Simulation summary

crystal  symmetry  method  result
Sr<sub>2</sub>CaO<sub>3</sub>  #164  GW (G0W0@r2SCAN)  theoretical band gap 5.78 eV
MnCN2  R-3m  DFT-HSE06  theoretical smallest direct band-gap energy E<sub>g</sub>,dir 3.83 eV